First-principles data

When Ta3Nb3Rh2 in Pmm2 is calculated with DFT (r2SCAN), the avg. Im ε_inter for λ from 800 to 2500 nm is 62.